Calculated properties

Compound  Space group  Functional  Mean Bader charge (Hf) [e]  Mean Bader charge (Zr) [e]  Mean Bader charge (S) [e]
hafnium zirconium sulfide (HfZr2S6)  #12  r²SCAN+rVV10  2.24  2.19  -1.10